First-principles data

Crystal; Symmetry; Method; Remark; Result
SbS2; C2/m, #12; HSE06+SOC; -; intrinsic thermopower at 900 K with a scattering rate proportional to the density of states -627 μV K⁻¹
BiSbTe3; P2_1/m, #11; HSE06+SOC; -; "intrinsic thermopower at 300 K with a scattering rate proportional to the density of states -364 μV K⁻¹; intrinsic thermopower at 600 K with a scattering rate proportional to the density of states -253 μV K⁻¹; intrinsic thermopower at 900 K with a scattering rate proportional to the density of states -178 μV K⁻¹"
Ca3Ga2As4; Pnnm, #58; r2SCAN+SOC; The undoped crystal's own electrons and holes change the coefficient by 10 μV/K or more up to 10¹⁸ per cm³ at 600 K and up to 10¹⁹ at 900 K, and the second set's often at heavier doping and lower temperature too. Those values, of which some even have their sign reversed, hang on the gap, and on giving electrons and holes the same relaxation time. r2SCAN usually makes a gap too narrow. HSE06 gives these bands a gap of 0.77 eV; "intrinsic thermopower at 300 K with a scattering rate proportional to the density of states -673 μV K⁻¹; intrinsic thermopower at 600 K with a scattering rate proportional to the density of states -286 μV K⁻¹; intrinsic thermopower at 900 K with a scattering rate proportional to the density of states -167 μV K⁻¹"
LiCa2C3H; P4/mbm; r2SCAN+SOC; -; intrinsic thermopower at 900 K with a scattering rate proportional to the density of states 785 μV K⁻¹
1T-ZrSe2; P-3m1; r2SCAN+SOC; The undoped crystal's own electrons and holes change the coefficient by 10 μV/K or more up to 10¹⁹ per cm³ at 600 K and up to 10¹⁹ at 900 K, and the second set's often at heavier doping and lower temperature too. Those values hang on the gap, and on giving electrons and holes the same relaxation time. r2SCAN usually makes a gap too narrow. HSE06 gives these bands a gap of 0.80 eV; "intrinsic thermopower at 300 K with a scattering rate proportional to the density of states 470 μV K⁻¹; intrinsic thermopower at 600 K with a scattering rate proportional to the density of states 245 μV K⁻¹; intrinsic thermopower at 900 K with a scattering rate proportional to the density of states 177 μV K⁻¹"
rock-salt SnSe; Fm-3m; r2SCAN+SOC; The undoped crystal's own electrons and holes change the coefficient by 10 μV/K or more up to 10¹⁸ per cm³ at 300 K, up to 10¹⁹ at 600 K and up to 10²⁰ at 900 K, and the second set's often at heavier doping and lower temperature too. Those values, of which some even have their sign reversed, hang on the gap, and on giving electrons and holes the same relaxation time. r2SCAN usually makes a gap too narrow. HSE06 gives these bands a gap of 0.20 eV; "intrinsic thermopower at 300 K with a scattering rate proportional to the density of states -41 μV K⁻¹; intrinsic thermopower at 600 K with a scattering rate proportional to the density of states -10 μV K⁻¹; intrinsic thermopower at 900 K with a scattering rate proportional to the density of states -3 μV K⁻¹"
Cu2ZnTiS4; I-42m, #121; r2SCAN+SOC; The undoped crystal's own electrons and holes change the coefficient by 10 μV/K or more up to 10¹⁸ per cm³ at 600 K and up to 10¹⁹ at 900 K, and the second set's often at heavier doping and lower temperature too. Those values, of which some even have their sign reversed, hang on the gap, and on giving electrons and holes the same relaxation time. r2SCAN usually makes a gap too narrow. HSE06 gives these bands a gap of 1.64 eV; "intrinsic thermopower at 600 K with a scattering rate proportional to the density of states -574 μV K⁻¹; intrinsic thermopower at 900 K with a scattering rate proportional to the density of states -389 μV K⁻¹"
ordered CuInTe1.5S0.5; C2, #5; HSE06+SOC; -; "intrinsic thermopower at 600 K with a scattering rate proportional to the density of states -720 μV K⁻¹; intrinsic thermopower at 900 K with a scattering rate proportional to the density of states -480 μV K⁻¹"
ZnInGeAs3; Cm; HSE06+SOC; -; "intrinsic thermopower at 300 K with a scattering rate proportional to the density of states -423 μV K⁻¹; intrinsic thermopower at 600 K with a scattering rate proportional to the density of states -209 μV K⁻¹; intrinsic thermopower at 900 K with a scattering rate proportional to the density of states -144 μV K⁻¹"
Ag2PdO2; Immm; HSE06+SOC; -; "intrinsic thermopower at 600 K with a scattering rate proportional to the density of states -814 μV K⁻¹; intrinsic thermopower at 900 K with a scattering rate proportional to the density of states -574 μV K⁻¹"
CaZnGe; P-6m2; HSE06+SOC; -; "intrinsic thermopower at 300 K with a scattering rate proportional to the density of states 45 μV K⁻¹; intrinsic thermopower at 600 K with a scattering rate proportional to the density of states 77 μV K⁻¹; intrinsic thermopower at 900 K with a scattering rate proportional to the density of states 74 μV K⁻¹"
GaSiTe; R-3m, #166; HSE06+SOC; -; "intrinsic thermopower at 600 K with a scattering rate proportional to the density of states 584 μV K⁻¹; intrinsic thermopower at 900 K with a scattering rate proportional to the density of states 421 μV K⁻¹"
SrPtGe3; I4mm, #107; HSE06+SOC; -; "intrinsic thermopower at 300 K with a scattering rate proportional to the density of states -2 μV K⁻¹; intrinsic thermopower at 600 K with a scattering rate proportional to the density of states -3 μV K⁻¹; intrinsic thermopower at 900 K with a scattering rate proportional to the density of states -5 μV K⁻¹"
SmPdAs; P63mc; r2SCAN+SOC; The undoped crystal's own electrons and holes change the coefficient by 10 μV/K or more up to 10²⁰ per cm³ at 300 K, up to 10²⁰ at 600 K and up to 10²¹ at 900 K, and the second set's often at heavier doping and lower temperature too. Those values, of which some even have their sign reversed, hang on the overlap, and on giving electrons and holes the same relaxation time. r2SCAN can close a real gap. In the DFT code and without spin-orbit coupling, HSE06 gives these bands no gap; "intrinsic thermopower at 300 K with a scattering rate proportional to the density of states 94 μV K⁻¹; intrinsic thermopower at 600 K with a scattering rate proportional to the density of states 107 μV K⁻¹; intrinsic thermopower at 900 K with a scattering rate proportional to the density of states 91 μV K⁻¹"
Au2P3; C2/m, #12; HSE06+SOC; -; "intrinsic thermopower at 300 K with a scattering rate proportional to the density of states -78 μV K⁻¹; intrinsic thermopower at 600 K with a scattering rate proportional to the density of states -77 μV K⁻¹; intrinsic thermopower at 900 K with a scattering rate proportional to the density of states -73 μV K⁻¹"
ordered Mg0.5Hg0.5S; P-4m2, #115; r2SCAN+SOC; -; intrinsic thermopower at 900 K with a scattering rate proportional to the density of states -825 μV K⁻¹
Ag2CuTaTe4; P-42m, #111; r2SCAN+SOC; -; "intrinsic thermopower at 600 K with a scattering rate proportional to the density of states 892 μV K⁻¹; intrinsic thermopower at 900 K with a scattering rate proportional to the density of states 599 μV K⁻¹"
monoclinic InSe; -; HSE06+SOC; -; intrinsic thermopower at 900 K with a scattering rate proportional to the density of states -268 μV K⁻¹
chalcopyrite CdSnP2; I-42d, #122; r2SCAN+SOC; The undoped crystal's own electrons and holes change the coefficient by 10 μV/K or more up to 10¹⁸ per cm³ at 900 K, and the second set's often at heavier doping and lower temperature too. Those values hang on the gap, and on giving electrons and holes the same relaxation time. r2SCAN usually makes a gap too narrow. HSE06 gives these bands a gap of 1.24 eV; "intrinsic thermopower at 600 K with a scattering rate proportional to the density of states -692 μV K⁻¹; intrinsic thermopower at 900 K with a scattering rate proportional to the density of states -449 μV K⁻¹"
ordered Hg0.25Zn0.75Se; Pmn2_1, #31; HSE06+SOC; -; intrinsic thermopower at 900 K with a scattering rate proportional to the density of states -895 μV K⁻¹
Sr2CrO5; C2/m; r2SCAN+SOC; The undoped crystal's own electrons and holes change the coefficient by 10 μV/K or more up to 10¹⁹ per cm³ at 900 K, and the second set's often at heavier doping and lower temperature too. Those values hang on the gap, and on giving electrons and holes the same relaxation time. r2SCAN usually makes a gap too narrow. HSE06 gives these bands a gap of 2.13 eV; "intrinsic thermopower at 600 K with a scattering rate proportional to the density of states 978 μV K⁻¹; intrinsic thermopower at 900 K with a scattering rate proportional to the density of states 693 μV K⁻¹"
Si2BAs; I-42d, #122; HSE06+SOC; -; "intrinsic thermopower at 600 K with a scattering rate proportional to the density of states -84 μV K⁻¹; intrinsic thermopower at 900 K with a scattering rate proportional to the density of states -106 μV K⁻¹"
Hg2CdZnS4; I-42m; r2SCAN+SOC; The undoped crystal's own electrons and holes change the coefficient by 10 μV/K or more up to 10¹⁸ per cm³ at 900 K, and the second set's often at heavier doping and lower temperature too. Those values hang on the gap, and on giving electrons and holes the same relaxation time. r2SCAN usually makes a gap too narrow. HSE06 gives these bands a gap of 1.38 eV; "intrinsic thermopower at 600 K with a scattering rate proportional to the density of states -599 μV K⁻¹; intrinsic thermopower at 900 K with a scattering rate proportional to the density of states -385 μV K⁻¹"
NdRh3C; Pm-3m, #221; hybrid DFT (HSE06); -; "intrinsic thermopower at 300 K with a scattering rate proportional to the density of states 4 μV K⁻¹; intrinsic thermopower at 600 K with a scattering rate proportional to the density of states 9 μV K⁻¹; intrinsic thermopower at 900 K with a scattering rate proportional to the density of states 12 μV K⁻¹"